Computed values

compound  symmetry  functional  net magnetic moment μ [μB/atom]
WFe4  I4/mmm  LDA  1.64